{"formula": "In2MoO10Te2", "sg": "P21/c, no. 14", "case": "molybdenum-on-tellurium antisite (Mo_Te), site 4e, (x, y, z) = (0.39, 0.23, 0.76), μ limit with the lowest defect E_form", "xc": "r²SCAN+rVV10 with HSE06 band edges", "formation energy with Fermi level at valence band top (charge +2) [eV]": -2.99, "formation energy with Fermi level at valence band top (charge 0) [eV]": 1.89, "formation energy with Fermi level at valence band top (charge -1) [eV]": 4.85, "formation energy with Fermi level at valence band top (charge -3) [eV]": 12.46, "formation energy with Fermi level at valence band top (charge -4) [eV]": 16.88}
{"formula": "SrGaTaO5", "sg": "C2/c", "case": "interstitial H, in the growth that favours it most", "xc": "r²SCAN with HSE06 band edges", "formation energy with Fermi level at valence band top (charge +1) [eV]": -2.33, "formation energy with Fermi level at valence band top (charge -1) [eV]": 6.13}
{"formula": "GeSi3", "sg": "P-4m2, no. 115", "case": "substitutional arsenic on the germanium site (As_Ge), growth conditions most conducive to defect formation", "xc": "r²SCAN with HSE06 band edges", "formation energy with Fermi level at valence band top (charge +1) [eV]": -0.13, "formation energy with Fermi level at valence band top (charge 0) [eV]": 0.76}
{"formula": "silver zinc tin sulfide (Ag2ZnSnS4)", "sg": "I-4, no. 82", "case": "zinc-on-tin antisite (Zn_Sn), growth conditions most conducive to defect formation", "xc": "r²SCAN with HSE06 band edges", "formation energy with Fermi level at valence band top (charge -2) [eV]": 3.15}